Computed values

compound & symmetry & functional & result \\
\hline
Bi2 Hf3 Rh2 & I4/mmm & r2SCAN meta-GGA & cell volume V 315.8 Å³; number of formula units Z 2; volume per atom 22.56 Å³ \\
In1 Te1 Tl1 & P$\bar{3}$m1 & r2SCAN+rVV10 & cell volume V (6 atoms) 194.2 Å³ \\
CrMo7 & P4/mmm & r2SCAN meta-GGA & cell volume V 121.6 Å³; number of formula units Z 1 \\
Br2 O4 Sr1 & Ccce & rVV10 & cell volume V 486.4 Å³; number of atoms in the cell 28 \\
Hf1 Ir3 W1 Zr1 & R3m & optB88-vdW & cell volume V (hexagonal axes) 311.3 Å³; number of atoms in the cell 18 \\
Ca2CoH4 & I4/mmm & r2SCAN meta-GGA & cell volume V (Z = 2) 175.8 Å³; volume per atom 12.56 Å³ \\
CrReFeAl & Pmmm & HSE06 hybrid DFT & cell volume V (Z = 1) 49.51 Å³; volume per atom 12.38 Å³ \\
Co4RhNiAl6 & Imm2 & DFT (PBEsol) & cell volume V 280.7 Å³; number of atoms in the cell 24 \\